Simulation summary

CuNi2I6 (space group C2/m), sheet, 2 layers by PBE (remark: not the ground state; doubtful: it includes the strain energy of another functional's geometry) -> cleavage energy -0.10 J/m2
Hf<sub>2</sub>ZrSe<sub>6</sub> (space group C2/m, #12), ultrathin sheet, 2L by PET-MAD-S 1.6+D3(BJ) (machine-learned potential) -> cleavage energy 0.34 J/m2
1T-PtSe2 (space group P-3m1), sheet, 1 layer by PBE+D3(BJ) -> cleavage energy 0.66 J/m2
WMoS<sub>2</sub>Se<sub>2</sub> (space group Pm, #6), ultrathin sheet, layer number N = 1 by r2SCAN+D3(BJ) -> cleavage energy 0.43 J/m2
Bi<sub>2</sub>Te<sub>3</sub> (space group R-3m, #166), ultrathin sheet, 2L by SevenNet-0+D3(BJ) (machine-learned potential) -> cleavage energy 0.42 J/m2
SnBeS2 (space group Cm), sheet, 1 layer by PET-OMAD-S+D3(BJ) (machine-learned potential) -> cleavage energy 0.60 J/m2
Sn<sub>3</sub>S<sub>5</sub>Se (space group Cm, #8), ultrathin sheet, 2L by PBE+D3(BJ) -> cleavage energy 0.34 J/m2
TiS<sub>2</sub> (space group P-3m1, #164), ultrathin sheet, 5L by LDA -> cleavage energy 0.40 J/m2
BiSbSe<sub>2</sub>Te (space group R3m, #160), ultrathin sheet, layer number N = 1 by PBEsol+D3(BJ) -> cleavage energy 0.71 J/m2
PbSnO<sub>2</sub> (space group P4/nmm, #129), ultrathin sheet, 3L by MACE-MPA-0+D3(BJ) (machine-learned potential) -> cleavage energy 0.48 J/m2
In<sub>4</sub>TeSe<sub>2</sub>S (space group Pm, #6), ultrathin sheet, layer number N = 1 by PBEsol+D3(BJ) -> cleavage energy 0.48 J/m2
InSe (space group R3m, #160), ultrathin sheet, 2L by PET-MAD-S 1.6+D3(BJ) (machine-learned potential) -> cleavage energy 0.30 J/m2
MnBi<sub>2</sub>Se<sub>2</sub>Te<sub>2</sub> (space group R-3m, #166), ultrathin sheet, layer number N = 1 by PBE+D3(BJ) -> cleavage energy 0.42 J/m2
As<sub>2</sub>O<sub>3</sub> (space group P2<sub>1</sub>/c, #14), ultrathin sheet, 2L by PBE+D3(BJ) -> cleavage energy 0.29 J/m2
graphite (C) (space group P63/mmc), sheet, 2 layers by LDA -> cleavage energy 0.14 J/m2
alpha-MgCl<sub>2</sub> (space group R-3m, #166), ultrathin sheet, layer number N = 1 by PET-OMat-S+D3(BJ) (machine-learned potential) -> cleavage energy 0.20 J/m2